Computed values

Formula  Symmetry  System  Theory  Remark  Result
monoclinic KZnSbBr2Cl4  C2  -  r2SCAN  doubtful  electron effective mass m* 1.23 m_0
C9H8ClCoN3O3  Cc  -  r2SCAN+rVV10  -  elastic tensor component C11 39.3 GPa; elastic tensor component C12 43.7 GPa; elastic tensor component C13 18.0 GPa; elastic tensor component C22 94.2 GPa; elastic tensor component C23 12.5 GPa; elastic tensor component C33 28.4 GPa
triclinic NaPO2F2  P-1  -  r2SCAN  -  hole effective mass m_h* at 8° from [001] 18 m_0
rhombohedral In2SeS  R3m  free carriers (electrons)  HSE06 + SOC  -  300 K Seebeck coefficient when doped to 1e+18 carriers per cubic centimeter -435 μV/K; 300 K Seebeck coefficient when doped to 1e+19 carriers per cubic centimeter -244 μV/K; 300 K Seebeck coefficient when doped to 1e+20 carriers per cubic centimeter -105 μV/K; 300 K Seebeck coefficient when doped to 1e+21 carriers per cubic centimeter -50 μV/K
tetragonal SrLa2S2H4  I4/mmm  -  PBEsol+D3(BJ)+SOC  -  Debye temperature Θ_D from the average sound velocity 404.3 K
orthorhombic FrRb4H5(1 0 0) surface  Immm  6.4 Å thick layer  HISS  -  calculated bandgap 2.92 eV
quartz (silica)  P3221  fluorine on the oxygen site paired with carbon on the silicon site  HSE06  -  magnetic moment (q = +1) 0 μB; magnetic moment (q = 0) 1 μB; magnetic moment (q = -1) 0 μB
inverse spinel copper(II) gallate(0 0 1) surface  Imma  top layer half a layer of Ga, then 2 O, from the bulk band edges  HSE06  -  surface electron affinity (EA) 5.62 eV
tetragonal Fe2RuRh9  P4/mmm  -  r2SCAN  -  Fe 3d projected DOS at the Fermi level (states/eV per Fe atom) 0.46; Ru 4d projected DOS at the Fermi level (states/eV per Ru atom) 1.37; Rh 4d projected DOS at the Fermi level (states/eV per Rh atom) 0.85
tetragonal strontium lanthanum gallate (SrLaGaO4)  I4mm  magnesium on the lanthanum site, growth conditions most conducive to defect formation  r2SCAN with HSE06 band edges  further charges may be stable  charge-state +1 formation energy (E_F at the VB maximum) 2.85 eV; charge-state 0 formation energy (E_F at the VB maximum) 2.52 eV; charge-state -1 formation energy (E_F at the VB maximum) 4.10 eV
monoclinic Ga3AlN3As  Cm  -  r2SCAN  -  electronic density of states near the Fermi level (within about 0.2 eV) 0.032 states/eV per atom
monoclinic MnPt8Cu2  C2/m  -  r2SCAN  -  bulk resistivity times mean free path along the axis where the product is largest 23.5 ×10⁻¹⁶ Ω m²
amorphous Sn79Ga13In8 oxide  -  -  r2SCAN+rVV10  a learned potential made the glass; this method failed its lab check; its conductivities tend to be low  AF thermal conductivity at 100 K 0.446 W m-1 K-1; AF thermal conductivity at 150 K 0.603 W m-1 K-1; AF thermal conductivity at 200 K 0.714 W m-1 K-1; AF thermal conductivity at 250 K 0.792 W m-1 K-1; AF thermal conductivity at 400 K 0.916 W m-1 K-1; AF thermal conductivity at 500 K 0.954 W m-1 K-1
rhombohedral Ba4Nb2TeO12  R3m  barium vacancy, 3a position with (x, y, z) = (0, 0, 0.15)  r2SCAN with HSE06 band edges  -  (2+/+) CTL above the VBM 1.03 eV; (2+/+) CTL below the CBM 3.40 eV; (−/2−) CTL above the VBM 1.04 eV; (−/2−) CTL below the CBM 3.39 eV
Al2O3 glass  -  calcium on the aluminum site, avg. over sites  r2SCAN  the same calculation in HSE06 failed its lab check; a learned potential made the glass  (0/−) CTL above the VBM 0.52 eV
monoclinic Sr4AsPBr2  P2/m  -  r2SCAN+rVV10  -  specific heat at constant volume at 298 K 0.313 J g⁻¹ K⁻¹